We ran PBEsol on Ru3Pt (#44) and found that its unit cell volume (8 atoms) is 109.8 Å³.

When Hg2SnGeP4 (#82) is calculated with r²SCAN, the unit cell volume is 382.4 Å³ and the number of formula units Z is 2.

When Co3NiBeB3 (#11) is calculated with PBEsol, the unit cell volume is 124.8 Å³ and the number of formula units Z is 2.

We ran r²SCAN on Na2BiCu4O8 (#72) and found that its unit cell volume is 732.6 Å³, its number of formula units Z is 4 and its volume per atom is 12.21 Å³.

When Ba2LaAsO6 (#225) is calculated with SevenNet-0 (machine-learned potential), the unit cell volume (40 atoms) is 612.7 Å³.

When Pt3Pd3Ge2Si (#38) is calculated with r²SCAN, the unit cell volume is 267.8 Å³ and the number of atoms in the cell is 18.

We ran PET-OMAD-S+D3(BJ) (machine-learned potential) on AgAs2 (#14) and found that its unit cell volume is 249.3 Å³ and its number of formula units Z is 4.

When MgBe2O3 (#160) is calculated with HSE06, the unit cell volume (hexagonal axes, 18 atoms) is 143.6 Å³ and the volume per atom is 7.980 Å³.

We ran PBEsol on Cs3TlF4 (#160) and found that its unit cell volume (hexagonal axes, 24 atoms) is 617.3 Å³.

We ran HSE06+D3 on CdGaAsS (#29) and found that its unit cell volume is 369.9 Å³, its number of formula units Z is 4 and its volume per atom is 23.12 Å³.

When freieslebenite AgPbSbS3 is calculated with r²SCAN, the unit cell volume is 593.5 Å³ and the number of atoms in the cell is 24.

When ZrTiGe2Si2 (F222) is calculated with PBEsol, the unit cell volume (24 atoms) is 380.1 Å³ and the volume per atom is 15.84 Å³.

We ran MS-B86bl on Pb2FeBiO6 (#225) (remark: doubtful) and found that its unit cell volume (40 atoms) is 557.8 Å³.

When Mg2Al (#15) is calculated with r²SCAN, the unit cell volume is 239.7 Å³ and the number of atoms in the cell is 12.

When Hg2MgSe2Te (#71) is calculated with PBEsol, the unit cell volume (Z = 2) is 284.6 Å³.

We ran r2SCAN+rVV10+SOC on BaMgAg (#129) and found that its unit cell volume is 186.1 Å³, its number of atoms in the cell is 6 and its volume per atom is 31.02 Å³.

We ran PBEsol on wurtzite AlAs (P63mc) and found that its unit cell volume (4 atoms) is 91.84 Å³.

When Li2H6SO3 (#38) is calculated with SevenNet-0+D3(BJ) (machine-learned potential), the unit cell volume (Z = 2) is 216.0 Å³ and the volume per atom is 9.001 Å³.

When FeOs2O8 (#147) is calculated with r2SCAN+rVV10, the unit cell volume is 160.3 Å³ and the number of atoms in the cell is 11.

When TiMoS2Se2 (P3m1) is calculated with r2SCAN+rVV10, the unit cell volume is 120.0 Å³ and the number of formula units Z is 1.

We ran PBEsol on Li2AlGaTe4 (#7) and found that its unit cell volume is 473.2 Å³ and its number of formula units Z is 2.

When In2TeS4 (#12) is calculated with MACE-MPA-0+D3(BJ) (machine-learned potential), the unit cell volume is 359.7 Å³ and the number of atoms in the cell is 14.

When corundum-type indium sesquioxide is calculated with r²SCAN, the unit cell volume (hexagonal axes) is 384.8 Å³, the number of formula units Z is 6 and the volume per atom is 12.83 Å³.

When Ti3C2O (C2/m) is calculated with MACE-MPA-0 (machine-learned potential), the unit cell volume is 242.2 Å³ and the number of atoms in the cell is 24.

When CaB2C6 (Fmm2) is calculated with r2SCAN+rVV10, the unit cell volume (36 atoms) is 406.8 Å³ and the volume per atom is 11.30 Å³.

When PdAg2S (Cmcm) is calculated with r2SCAN+rVV10, the unit cell volume (16 atoms) is 272.2 Å³ and the volume per atom is 17.01 Å³.

When Zn2SnGeN4 (#31) is calculated with r²SCAN, the unit cell volume is 197.3 Å³, the number of formula units Z is 2 and the volume per atom is 12.33 Å³.

When tetratitanium heptaoxide (#2) is calculated with r²SCAN, the unit cell volume (22 atoms) is 232.1 Å³.

We ran r2SCAN+U on CuPO4 (#15) and found that its unit cell volume (Z = 4) is 297.6 Å³ and its volume per atom is 12.40 Å³.

When Y2ZrIn (#123) is calculated with r²SCAN, the unit cell volume (4 atoms) is 107.3 Å³ and the volume per atom is 26.83 Å³.

When ZnGa4As4S (#160) is calculated with GAM, the unit cell volume (hexagonal axes) is 722.4 Å³, the number of atoms in the cell is 30 and the volume per atom is 24.08 Å³.

When Ba4LaIr3O12 (C2/m) is calculated with r²SCAN, the unit cell volume is 613.2 Å³ and the number of formula units Z is 2.